First-principles data

Within r2SCAN+U+rVV10, RaMnCl5 in Cc is found to have a formation enthalpy of -1.97 eV per atom.
Within DFT (PBEsol), TiRh4ZnCdAl in P4mm (2 + 2 superlattice) is found to have a formation enthalpy of -0.66 eV per atom.
Within r2SCAN meta-GGA, Ti2Pd2Au2InAl in P-4m2 is found to have a formation enthalpy of -0.56 eV per atom.
Within PBE0, RbY(TeO3)2 in Pnma is found to have a formation enthalpy of -1.92 eV per atom.